Calculated properties

With r2SCAN+U, we obtain for Ag4NiTeO6 [P-1] a magnetisation μ_0M of 0.14 T.
With r²SCAN, we obtain for the Hf-Mn-In compound Hf5Mn4In [P4/mmm] a calculated E_g^SOC of 0.00 eV.